Computed values

Compound  Space group  Theory  Total magnetic moment [μB/formula unit]
tetragonal Y2BeGe2  P4/mbm  DFT-r2SCAN  0.00